Calculated properties

PBE run on vacancy-ordered double perovskite dipotassium hexabromoplatinate finished: volume of the conventional unit cell = 1183 Å³, number of atoms in the cell = 36, volume per atom = 32.86 Å³
PBE0 run on TlPbF₃ (space group No. 161) finished: unit-cell volume (hexagonal axes, 30 atoms) = 627.3 Å³